* HfZrO4 [Pc], La on Hf's site next to La on Hf's site, an ordered alloy: HSE06 (remark: the host may rearrange around La_Hf–La_Hf(+2); La_Hf–La_Hf can rearrange into a lower defect; the host may rearrange around La_Hf(+1)) association energy ((La_Hf–La_Hf)^+2 from La_Hf^+1 + La_Hf^+1, positive if bound) 0.41 eV
* CaF2 [Fm-3m], vacancy of F next to interstitial H: PBE0 (remark: the atom fills the vacancy) association energy ((V_F–H_i)^0 from V_F^+1 + H_i^-1, positive if bound) 2.29 eV
* m-HfO2, Mg–In defect pair (Mg_Hf–In_Hf): PBE0 (remark: the host may rearrange around In_Hf–Mg_Hf(0); the host may rearrange around Mg_Hf(+1)) association energy ((In_Hf–Mg_Hf)^0 from In_Hf^-1 + Mg_Hf^+1, positive if bound) 0.91 eV
* 4H-SiC, S–Be defect pair (S_C–Be_Si): HSE06 association energy ((Be_Si–S_C)^+1 from Be_Si^-1 + S_C^+2, positive if bound) 2.17 eV, association energy ((Be_Si–S_C)^0 from Be_Si^-2 + S_C^+2, positive if bound) 3.29 eV
* sinoite (Si2N2O), H–O defect pair (H_i–O_N): HSE06 association energy ((O_N–H_i)^0 from O_N^+1 + H_i^-1, positive if bound) 2.75 eV
* wurtzite ZnO, Li–Al defect pair (Li_Zn–Al_Zn): HSE06 (remark: Li_Zn probably holds its hole too weakly here) association energy (Fermi energy at mid-gap, positive if bound) 0.55 eV, association energy (Fermi energy at the conduction band edge, positive if bound) 0.55 eV
* alpha-quartz SiO2 [P3221], C on O's site next to N on O's site: PBE0 (remark: C_O–N_O(+3) may not be converged; the host may rearrange around C_O–N_O(+3)) association energy ((C_O–N_O)^+3 from C_O^+2 + N_O^+1, positive if bound) 3.11 eV
* zinc-blende InP, vacancy–Be defect pair (V_In–Be_In): r²SCAN (remark: Be_In–v_In can rearrange into a lower defect; v_In can rearrange into a lower defect) association energy ((Be_In–V_In)^-3 from Be_In^-1 + V_In^-2, positive if bound) -0.30 eV
* beta-Ga2O3, O–S defect pair (O_i–S_O): r²SCAN association energy ((S_O–O_i)^0 from S_O^0 + O_i^0, positive if bound) 1.49 eV, association energy ((S_O–O_i)^-2 from S_O^0 + O_i^-2, positive if bound) -0.21 eV
* β-Si3N4 [P6_3/m], vacancy–O defect pair (V_N–O_N): PBE0 (remark: O_N–v_N(-2) has rearranged away from the named sites; the host may rearrange around O_N(-1)) association energy ((O_N–V_N)^-2 from O_N^-1 + V_N^-1, positive if bound) 1.08 eV
* zinc-blende ZnSe [F-43m], Li on Zn's site next to a vacancy of Se: r²SCAN association energy ((Li_Zn–V_Se)^+1 from Li_Zn^-1 + V_Se^+2, positive if bound) 0.97 eV, association energy ((Li_Zn–V_Se)^-1 from Li_Zn^-1 + V_Se^0, positive if bound) 0.46 eV
* wurtzite GaN [P63mc], Ca on Ga's site next to Sn on Ga's site: r²SCAN association energy ((Ca_Ga–Sn_Ga)^+1 from Ca_Ga^0 + Sn_Ga^+1, positive if bound) 0.18 eV, association energy ((Ca_Ga–Sn_Ga)^0 from Ca_Ga^-1 + Sn_Ga^+1, positive if bound) 0.43 eV
* monoclinic ZrO2 [P21/c], Ge on Zr's site next to Si on Zr's site: PBE0 (remark: a level of Ge_Zr–Si_Zr may be missing) association energy ((Ge_Zr–Si_Zr)^+1 from Ge_Zr^0 + Si_Zr^+1, positive if bound) 0.55 eV, association energy ((Ge_Zr–Si_Zr)^0 from Ge_Zr^0 + Si_Zr^0, positive if bound) 0.48 eV, association energy ((Ge_Zr–Si_Zr)^-2 from Ge_Zr^-2 + Si_Zr^0, positive if bound) 0.64 eV
* zinc-blende ZnS [F-43m], Cl–Ag defect pair (Cl_S–Ag_Zn): r²SCAN association energy ((Ag_Zn–Cl_S)^+1 from Ag_Zn^0 + Cl_S^+1, positive if bound) 0.36 eV, association energy ((Ag_Zn–Cl_S)^0 from Ag_Zn^-1 + Cl_S^+1, positive if bound) 0.73 eV
* α-quartz GeO2 [P3121], Hf on Ge's site next to a vacancy of Ge: HSE06 (remark: Hf_Ge–v_Ge(-2) can rearrange into a lower defect; v_Ge can rearrange into a lower defect) association energy ((Hf_Ge–V_Ge)^-2 from Hf_Ge^0 + V_Ge^-2, positive if bound) 1.55 eV
* alpha-Al2O3, La–La defect pair (La_Al–La_Al): HSE06 association energy ((La_Al–La_Al)^+2 from La_Al^+1 + La_Al^+1, positive if bound) 0.26 eV, association energy ((La_Al–La_Al)^+1 from La_Al^0 + La_Al^+1, positive if bound) 0.51 eV, association energy ((La_Al–La_Al)^0 from La_Al^0 + La_Al^0, positive if bound) 0.22 eV, association energy ((La_Al–La_Al)^-1 from La_Al^0 + La_Al^0 + e⁻, positive if bound) 0.29 eV
* molybdenite (MoS2) [P6_3/mmc], H–vacancy defect pair (H_i–V_Mo): HSE06 (remark: v_Mo–H_i(-3) may not be converged; v_Mo(-3) may not be converged) association energy (Fermi energy at the conduction band edge, positive if bound) 1.89 eV
* monoclinic InGaZnO4 [P2/m], vacancy–N defect pair (V_O–N_O), ordered alloy: HSE06 association energy (Fermi energy at mid-gap, positive if bound) 0.42 eV, association energy (Fermi energy at the conduction band edge, positive if bound) 0.37 eV, association energy (neutral defects, positive if bound) 1.01 eV
* CuAu-I ordered InGaAs2, Be–Be defect pair (Be_Ga–Be_Ga), ordered alloy: HSE06 (remark: Be_Ga–Be_Ga(-2) can rearrange into a lower defect) association energy ((Be_Ga–Be_Ga)^-2 from Be_Ga^-1 + Be_Ga^-1, positive if bound) -0.30 eV
* ZrSiO4 [I41/amd], P on Si's site next to a vacancy of Si: HSE06 (remark: P_Si–v_Si(+1) can rearrange into a lower defect; the host may rearrange around P_Si–v_Si(+1); P_Si–v_Si can rearrange into a lower defect; v_Si(0) can rearrange into a lower defect; the host may rearrange around v_Si(0); v_Si can rearrange into a lower defect) association energy ((P_Si–V_Si)^+1 from P_Si^+1 + V_Si^0, positive if bound) -0.28 eV
* zircon-type HfSiO4, vacancy–F defect pair (V_Si–F_O): HSE06 (remark: the host may rearrange around F_O–v_Si(+2); a lower state of F_O–v_Si(+2) may be missing; F_O–v_Si can rearrange into a lower defect; v_Si(+2) can rearrange into a lower defect; the host may rearrange around v_Si(+2); v_Si can rearrange into a lower defect) association energy (Fermi energy at the valence band edge, positive if bound) 2.93 eV
* 2H-AlN, H–Be defect pair (H_i–Be_Al): HSE06 association energy ((Be_Al–H_i)^0 from Be_Al^-1 + H_i^+1, positive if bound) 1.93 eV, association energy ((Be_Al–H_i)^-2 from Be_Al^-1 + H_i^-1, positive if bound) -0.48 eV
* h-BN, H–H defect pair (H_i–H_i): PBE0 (remark: H_i–H_i(+2) is lower with its parts further apart) association energy ((H_i–H_i)^+2 from H_i^+1 + H_i^+1, positive if bound) -1.04 eV
* zinc-blende SiGe [F-43m], vacancy of Ge next to a vacancy of Si, an ordered alloy: r²SCAN (remark: v_Ge–v_Si can rearrange into a lower defect; v_Ge(-1) can rearrange into a lower defect) association energy ((V_Ge–V_Si)^-2 from V_Ge^-1 + V_Si^-1, positive if bound) 1.71 eV
* bixbyite In2O3, Ti–C defect pair (Ti_In–C_O): HSE06 (remark: the host may rearrange around C_O–Ti_In(+5); C_O–Ti_In(+5) may not be converged; C_O(+6) may not be converged) association energy (Fermi energy at mid-gap, positive if bound) -0.72 eV
* anatase TiO2, Y–Mg defect pair (Y_Ti–Mg_Ti): r²SCAN association energy ((Mg_Ti–Y_Ti)^-1 from Mg_Ti^0 + Y_Ti^-1, positive if bound) 0.62 eV, association energy ((Mg_Ti–Y_Ti)^-3 from Mg_Ti^-2 + Y_Ti^-1, positive if bound) -0.19 eV
* cuprite Cu2O, H–Zn defect pair (H_i–Zn_Cu): HSE06 association energy ((Zn_Cu–H_i)^+2 from Zn_Cu^+1 + H_i^+1, positive if bound) -0.33 eV, association energy ((Zn_Cu–H_i)^+1 from Zn_Cu^+1 + H_i^0, positive if bound) 0.24 eV, association energy ((Zn_Cu–H_i)^0 from Zn_Cu^0 + H_i^0, positive if bound) 1.06 eV
* A-type La2O3, Hf–Hf defect pair (Hf_La–Hf_La): HSE06 association energy ((Hf_La–Hf_La)^+2 from Hf_La^+1 + Hf_La^+1, positive if bound) 0.19 eV
* cubic Y2O3 [Ia-3], O–Ge defect pair (O_i–Ge_Y): PBE0 association energy ((Ge_Y–O_i)^+2 from Ge_Y^+1 + O_i^+1, positive if bound) 0.38 eV, association energy ((Ge_Y–O_i)^+1 from Ge_Y^+1 + O_i^0, positive if bound) 0.50 eV, association energy ((Ge_Y–O_i)^-3 from Ge_Y^-1 + O_i^-2, positive if bound) -0.20 eV